Calculations on TaRuAs (F-43m) with HSE06+SOC yield an intrinsic carrier concentration at 900 K of 4.3e+16 per cm³.
With r2SCAN+SOC, we obtain for Sb4Se3S3 (Pmc2_1, No. 26) (remark: The undoped crystal's own electrons and holes change the coefficient by 10 μV/K or more up to 10¹⁸ per cm³ at 900 K, and the second set's often at heavier doping and lower temperature too. Those values hang on the gap, and on giving electrons and holes the same relaxation time. r2SCAN usually makes a gap too narrow. HSE06 gives these bands a gap of 1.40 eV) an intrinsic carrier concentration at 600 K of 3.7e+15 per cm³ and an intrinsic carrier concentration at 900 K of 2.5e+17 per cm³.
With r2SCAN+SOC, we obtain for HoMgIn (P-62m, No. 189) (remark: The undoped crystal's own electrons and holes change the coefficient by 10 μV/K or more up to 10²⁰ per cm³ at 300 K, up to 10²¹ at 600 K and up to 10²¹ at 900 K, and the second set's often at heavier doping and lower temperature too. Those values, of which some even have their sign reversed, hang on the overlap, and on giving electrons and holes the same relaxation time. r2SCAN can close a real gap. In the DFT code and without spin-orbit coupling, HSE06 gives these bands no gap) an intrinsic carrier concentration at 300 K of 3.6e+20 per cm³, an intrinsic carrier concentration at 600 K of 4e+20 per cm³ and an intrinsic carrier concentration at 900 K of 4.9e+20 per cm³.
With HSE06+SOC, we obtain for ScRuP (P-62m) an intrinsic carrier concentration at 300 K of 7.1e+21 per cm³, an intrinsic carrier concentration at 600 K of 7.1e+21 per cm³ and an intrinsic carrier concentration at 900 K of 7.1e+21 per cm³.
With r2SCAN+SOC, we obtain for SrCuP (P6_3/mmc, No. 194) (remark: The undoped crystal's own electrons and holes change the coefficient by 10 μV/K or more up to 10²⁰ per cm³ at 300 K, up to 10²⁰ at 600 K and up to 10²⁰ at 900 K, and the second set's often at heavier doping and lower temperature too. Those values hang on the overlap, and on giving electrons and holes the same relaxation time. r2SCAN can close a real gap. HSE06 gives these bands a gap of 0.35 eV) an intrinsic carrier concentration at 300 K of 5.7e+19 per cm³, an intrinsic carrier concentration at 600 K of 9.5e+19 per cm³ and an intrinsic carrier concentration at 900 K of 1.5e+20 per cm³.
Calculations on Mg3Nb6O11 (P-3m1) with r2SCAN+SOC (remark: The undoped crystal's own electrons and holes change the coefficient by 10 μV/K or more up to 10¹⁹ per cm³ at 600 K and up to 10²⁰ at 900 K, and the second set's often at heavier doping and lower temperature too. Those values, of which some even have their sign reversed, hang on the gap, and on giving electrons and holes the same relaxation time. r2SCAN usually makes a gap too narrow. HSE06 gives these bands a gap of 1.20 eV) yield an intrinsic carrier concentration at 300 K of 1e+16 per cm³, an intrinsic carrier concentration at 600 K of 3.6e+18 per cm³ and an intrinsic carrier concentration at 900 K of 3.4e+19 per cm³.
With HSE06+SOC, we obtain for wurtz-stannite Ag2CdSnS4 an intrinsic carrier concentration at 900 K of 5.6e+15 per cm³.
Calculations on BaSn2S3 (P21/m) with HSE06+SOC yield an intrinsic carrier concentration at 900 K of 1.1e+15 per cm³.